DFT results

Mo5O17Tl4 (P-1, No. 2) was studied in r²SCAN, where its E_hull equals 1 meV atom⁻¹, its atomization energy per atom equals 5.14 eV/atom, its calculated density equals 6.10 g cm⁻³ and its DFT+SOC formation energy equals -1.854 eV/atom.

Within r2SCAN+U, Ba2HfO6V (I4/mmm, No. 139) is found to have an E_hull of 45 meV atom⁻¹, a calculated density of 7.44 g cm⁻³ and a DFT+SOC formation energy of -3.303 eV/atom.

K2Se5 (P212121) was studied in r2SCAN+rVV10, where its E_hull equals 8 meV atom⁻¹, its atomization energy per atom equals 2.88 eV/atom and its calculated density equals 3.87 g cm⁻³.

Within r²SCAN, Hf2InNi2Sb (Pm, No. 6) is found to have an E_hull of 20 meV atom⁻¹, an atomization energy per atom of 5.12 eV/atom, a calculated density of 10.52 g cm⁻³ and a DFT+SOC formation energy of -0.621 eV/atom.

Within r²SCAN, HfO3Sr (R-3c, No. 167) is found to have an E_hull of 0.0 meV atom⁻¹, an atomization energy per atom of 6.98 eV/atom, a calculated density of 7.61 g cm⁻³ and a DFT+SOC formation energy of -3.645 eV/atom. In the lab, HfO3Sr (monoclinic) shows a formation enthalpy of -1827 kJ/mol. In the lab, HfO3Sr (perovskite) shows a density of 7.74 g/cm³ (from unit-cell volume).

Within r2SCAN+rVV10, Pu2S6TiTl2 (C2/m, No. 12) is found to have an E_hull of 53 meV atom⁻¹, an atomization energy per atom of 4.70 eV/atom, a calculated density of 6.53 g cm⁻³ and a DFT+SOC formation energy of -1.437 eV/atom.

CaGa2O4 (Pbcm, No. 57) was studied in r²SCAN, where its E_hull equals 77 meV atom⁻¹, its atomization energy per atom equals 5.11 eV/atom and its calculated density equals 4.91 g cm⁻³.

Cu2Se2SnTe2Zn (C2, No. 5) was studied in r2SCAN+rVV10, where its E_hull equals 36 meV atom⁻¹, its atomization energy per atom equals 3.32 eV/atom, its calculated density equals 5.92 g cm⁻³ and its DFT+SOC formation energy equals -0.338 eV/atom.

SrFeF4 (C2/c) was studied in r2SCAN+U, where its E_hull equals 30 meV atom⁻¹ and its calculated density equals 4.22 g cm⁻³.

AgSe3SrY (C2/m, No. 12) was studied in r2SCAN+rVV10, where its E_hull equals 11 meV atom⁻¹, its atomization energy per atom equals 4.68 eV/atom and its calculated density equals 5.59 g cm⁻³.

Within r2SCAN+rVV10, K2MgS4Sn (I-4, No. 82) is found to have an E_hull of 15 meV atom⁻¹, an atomization energy per atom of 3.67 eV/atom, a calculated density of 2.66 g cm⁻³ and a DFT+SOC formation energy of -1.235 eV/atom.

Within r²SCAN, O6P2Sr (C2/c, No. 15) is found to have an E_hull of 22 meV atom⁻¹, an atomization energy per atom of 5.56 eV/atom and a calculated density of 3.16 g cm⁻³. Experimentally, O6P2Sr (amorphous) has a density of 3.15 g/cm³ (melt-quenched glass).

C22H36N2O8S2 (P-1, No. 2) was studied in r2SCAN+rVV10, where its E_hull equals 142 meV atom⁻¹, its atomization energy per atom equals 4.51 eV/atom and its calculated density equals 1.43 g cm⁻³.

Within r2SCAN+rVV10, Hg3MnTe4 (P-43m, No. 215) is found to have an E_hull of 13 meV atom⁻¹, an atomization energy per atom of 2.21 eV/atom, a calculated density of 7.18 g cm⁻³ and a DFT+SOC formation energy of -0.260 eV/atom.

EuN3O9 (P21/c, No. 14) was studied in r2SCAN+rVV10, where its E_hull equals 0.0 meV atom⁻¹, its atomization energy per atom equals 4.22 eV/atom and its calculated density equals 3.38 g cm⁻³.

Within r2SCAN+rVV10, Cs3Na2P3Sn (Cmce, No. 64) is found to have an E_hull of 0.0 meV atom⁻¹, an atomization energy per atom of 2.65 eV/atom, a calculated density of 3.91 g cm⁻³ and a DFT+SOC formation energy of -0.573 eV/atom.